[r2SCAN] barium bismuth indium oxide (Ba₄Bi₃InO₁₂) (Im3̄m, no. 229): energy of formation = -2.1 eV/atom
[r2SCAN] bismuth copper tin sulfide (BiCuSnS₄) (Imma, no. 74): energy of formation = -0.4 eV/atom
[r2SCAN] YWN3 (C2/c): energy of formation = -1.2 eV/atom
[PET-OMAD-S (machine-learned potential)] BaPd2Si (P63/mmc): energy of formation = -0.7 eV/atom
[r2SCAN] RuRh6Pd (P4/mmm): energy of formation = 0.0 eV/atom
[r2SCAN] intermetallic ScZr₄Pt₅Sn₅ (R3m, no. 160): energy of formation = -1.1 eV/atom
[HSE06] SrNbO3 (R-3c) (remark: doubtful: it includes the strain energy of another functional's geometry): energy of formation = -2.9 eV/atom
[r2SCAN] yttrium rhenium carbide (Y₂ReC₂) (Pnma, no. 62): energy of formation = -0.6 eV/atom
[r2SCAN] C₂PTi₃ (P6₃/mmc, no. 194): energy of formation = -1.1 eV/atom
[HSE06] aluminum indium gallium nitride (Al₂InGaN₄) (Amm2, no. 38): energy of formation = -0.8 eV/atom
[LDA] Ba2CaMgCd2Bi2As2 (Cm) (remark: doubtful: it includes the strain energy of another functional's geometry): energy of formation = -0.8 eV/atom
[r2SCAN] PaNpN2Se (I4mm): energy of formation = -1.9 eV/atom
[SevenNet-0 (machine-learned potential)] intermetallic LuCo₄Ga (F4̄3m, no. 216): energy of formation = -0.2 eV/atom
[r2SCAN] intermetallic Zr₂Ti₂PbSn (I4mm, no. 107): energy of formation = -0.4 eV/atom
[optB88-vdW] potassium boride (KB₆) (Pm3̄m, no. 221): energy of formation = -0.1 eV/atom
[r2SCAN+U] Ba₆Ga₂Mg₂O₃₀OsSr₄Ta₂W₃ (Immm, no. 71): energy of formation = -2.9 eV/atom
[r2SCAN] Zr6NbAl5 (P2/m): energy of formation = -0.4 eV/atom
[r2SCAN+rVV10] Li3InBi2 (I-42d): energy of formation = -0.4 eV/atom
[r2SCAN+rVV10] PbNd2Si2Se8 (Cc): energy of formation = -1.2 eV/atom
[LDA] niobium tungsten telluride (NbWTe₄), two-dimensional crystal (remark: doubtful: it includes the strain energy of another functional's geometry): energy of formation = -0.2 eV/atom
[r2SCAN] intermetallic CaLaNi₂Ga₄ (Amm2, no. 38): energy of formation = -0.6 eV/atom
[r2SCAN] intermetallic Pt₂Ag (Cmcm, no. 63): energy of formation = 0.0 eV/atom
[PET-MAD-S 1.6 (machine-learned potential)] intermetallic NbSnPb (Cc, no. 9): energy of formation = 0.0 eV/atom
[BEEF-vdW] intermetallic BaMgAg₂ (R3̄m, no. 166): energy of formation = -0.3 eV/atom
[r2SCAN] GaAlAsSb (P3m1): energy of formation = -0.4 eV/atom
[r2SCAN] intermetallic SrAg₂Sn₂ (C2/m, no. 12): energy of formation = -0.4 eV/atom
[r2SCAN+U] La₇Ni₈O₃₂Sc (P1, no. 1): energy of formation = -1.9 eV/atom
[r2SCAN+rVV10] MnP₂Rb₂S₆ (P2₁/c, no. 14): energy of formation = -0.9 eV/atom
[r2SCAN+rVV10+SOC] Mg₃S₅Te₃Zn₅ (P3m1, no. 156) (remark: doubtful: it includes the strain energy of another functional's geometry): energy of formation = -1.0 eV/atom
[r2SCAN+U] cesium calcium manganese fluoride (Cs₄CaMn₃F₁₂) (Im3̄m, no. 229): energy of formation = -3.2 eV/atom
[SevenNet-0 (machine-learned potential)] Cd₅S₄Te (I4̄, no. 82): energy of formation = -0.6 eV/atom
[MACE-MPA-0 (machine-learned potential)] TaAu (P4/nmm): energy of formation = -0.1 eV/atom